Simulation summary

* triclinic Sn₂Ge₃C₅Si₂ (P1, #1): r²SCAN unit-cell volume (12 atoms) 175.1 Å³, volume per atom 14.59 Å³